Simulation summary

| formula | case | method | remark | result |
|---|---|---|---|---|
| amorphous aluminum-nitrogen (50 at.% Al and 50 at.% N) | P dopant on an Al site (P_Al) | HSE06 | this method missed its lab check in oxides; a learned potential made the glass | standard deviation over sites of the vertical level above valence band (charge +1 to +2) 0.20 eV; standard deviation over sites of the vertical level above valence band (charge +1 to 0) 0.30 eV; standard deviation over sites of the vertical level above valence band (charge 0 to +1) 0.31 eV |
| amorphous aluminum-nitrogen-oxygen (42.9 at.% Al, 14.3 at.% N and 42.9 at.% O) | interstitial N (Nᵢ) | HSE06 | this method missed its lab check in oxides; a learned potential made the glass | standard deviation over sites of the vertical level above valence band (charge +1 to 0) 0.55 eV; standard deviation over sites of the vertical level above valence band (charge 0 to +1) 0.37 eV; standard deviation over sites of the vertical level above valence band (charge 0 to -1) 0.38 eV; standard deviation over sites of the vertical level above valence band (charge -1 to 0) 0.35 eV; standard deviation over sites of the vertical level above valence band (charge -2 to -1) 0.46 eV; standard deviation over sites of the vertical level above valence band (charge -3 to -2) 0.47 eV |
| amorphous Ta2O5 | Ga on Ta's site | HSE06 | this method missed its lab check; a learned potential made the glass | standard deviation over sites of the vertical level above valence band (charge -1 to -2) 0.24 eV |
| amorphous strontium-titanium-oxygen (20 at.% Sr, 20 at.% Ti and 60 at.% O) | W dopant on a Ti site (W_Ti) | HSE06 | this method missed its lab check; a learned potential made the glass | standard deviation over sites of the vertical level above valence band (charge +2 to +1) 0.17 eV; standard deviation over sites of the vertical level above valence band (charge +1 to +2) 0.17 eV; standard deviation over sites of the vertical level above valence band (charge 0 to +1) 0.23 eV; standard deviation over sites of the vertical level above valence band (charge -1 to 0) 0.32 eV |
| amorphous SnO2 | Sn vacancy | HSE06 | this method missed its lab check; a learned potential made the glass; only 2 of 6 sites gave a value | standard deviation over sites of the vertical level above valence band (charge -3 to -2) 0.20 eV |
| amorphous aluminum-hafnium-oxygen (25 at.% Al, 12.5 at.% Hf and 62.5 at.% O) | Ni dopant on an Al site (Ni_Al) | HSE06 | this method missed its lab check; a learned potential made the glass | standard deviation over sites of the vertical level above valence band (charge +1 to 0) 0.43 eV; standard deviation over sites of the vertical level above valence band (charge 0 to -1) 0.26 eV; standard deviation over sites of the vertical level above valence band (charge -1 to 0) 0.32 eV; standard deviation over sites of the vertical level above valence band (charge -2 to -1) 0.47 eV |
| amorphous lanthanum-hafnium-oxygen (18.2 at.% La, 18.2 at.% Hf and 63.6 at.% O) | W dopant on a Hf site (W_Hf) | HSE06 | this method missed its lab check; a learned potential made the glass | standard deviation over sites of the vertical level above valence band (charge +2 to +1) 0.20 eV; standard deviation over sites of the vertical level above valence band (charge +1 to +2) 0.17 eV; standard deviation over sites of the vertical level above valence band (charge +1 to 0) 0.20 eV; standard deviation over sites of the vertical level above valence band (charge 0 to +1) 0.17 eV; standard deviation over sites of the vertical level above valence band (charge 0 to -1) 0.14 eV; standard deviation over sites of the vertical level above valence band (charge -1 to 0) 0.25 eV |
| amorphous hafnium-oxygen (33.3 at.% Hf and 66.7 at.% O) | Yb dopant on a Hf site (Yb_Hf) | HSE06 | this method missed its lab check; a learned potential made the glass | standard deviation over sites of the vertical level above valence band (charge 0 to -1) 0.13 eV; standard deviation over sites of the vertical level above valence band (charge -2 to -1) 0.43 eV |
| amorphous zirconium-aluminum-oxygen (18.2 at.% Zr, 18.2 at.% Al and 63.6 at.% O) | C dopant on an O site (C_O) | HSE06 | this method missed its lab check; a learned potential made the glass | standard deviation over sites of the vertical level above valence band (charge -2 to -1) 0.56 eV |
| amorphous La2O3 | Co on La's site | HSE06 | this method missed its lab check; a learned potential made the glass | standard deviation over sites of the vertical level above valence band (charge +1 to 0) 0.19 eV; standard deviation over sites of the vertical level above valence band (charge 0 to -1) 0.37 eV; standard deviation over sites of the vertical level above valence band (charge -1 to 0) 0.25 eV; standard deviation over sites of the vertical level above valence band (charge -1 to -2) 0.39 eV; standard deviation over sites of the vertical level above valence band (charge -2 to -1) 0.56 eV |
| amorphous zirconium-oxygen (33.3 at.% Zr and 66.7 at.% O) | Br at an interstitial site (Brᵢ) | HSE06 | this method missed its lab check; a learned potential made the glass | standard deviation over sites of the vertical level above valence band (charge 0 to +1) 0.59 eV; standard deviation over sites of the vertical level above valence band (charge 0 to -1) 0.56 eV |
| amorphous indium-gallium-zinc-oxygen (14.3 at.% In, 14.3 at.% Ga, 14.3 at.% Zn and 57.1 at.% O) | Cr dopant on an In site (Cr_In) | HSE06 | this method missed its lab check; a learned potential made the glass | standard deviation over sites of the vertical level above valence band (charge +2 to +1) 0.33 eV; standard deviation over sites of the vertical level above valence band (charge 0 to +1) 0.30 eV; standard deviation over sites of the vertical level above valence band (charge -1 to 0) 0.48 eV |
| amorphous MgAl2O4 | Os on Mg's site | HSE06 | this method missed its lab check; a learned potential made the glass; often inside a band | standard deviation over sites of the vertical level above valence band (charge +2 to +3) 0.43 eV; standard deviation over sites of the vertical level above valence band (charge 0 to -1) 0.28 eV |